First-principles data

Crystal, Symmetry, Case, Theory, Remark, Density of electronic states g(E) within roughly 0.4 eV on either side of the Fermi level [states/eV per atom]
Al3RhRu2, P-3m1, -, SCAN, doubtful, 0.463
AlTi, P-6m2, 3:3 superlattice, PBE, -, 0.946